First-principles data

[r²SCAN+rVV10] In4As2S3 in Cc, no. 9: net moment per formula unit = 0.00 μB
[HSE] K2AgBi in Cmcm, no. 63: net moment per formula unit = 0.00 μB
[HSE06+D3] PdIBr in P21/c, no. 14: net moment per formula unit = 0.00 μB
[GGA-PBEsol] CrNiSe2 in P-3m1, no. 164: net moment per formula unit = 2.26 μB
[GGA-PBE] LaSbAs in P4/nmm, no. 129: net moment per formula unit = 0.00 μB
[r²SCAN] ReRu in Pmma: net moment per formula unit = 0.00 μB
[r²SCAN] RbAg7Fe2O6 in C2/m, no. 12: net moment per formula unit = 0.00 μB
[DFT-LDA] L12 Fe3Ge: net moment per formula unit = 5.63 μB
[r²SCAN+rVV10] Na3GdBr6 in P21/c: net moment per formula unit = 7.0 μB
[PBEsol+SOC] Ce3Te4 in I-43d, no. 220: net moment per formula unit = 3.64 μB
[r²SCAN] Ti3O3N2 in Cmcm, no. 63: net moment per formula unit = 0.00 μB
[HSE] zircon-type ZrSiO4: net moment per formula unit = 0.00 μB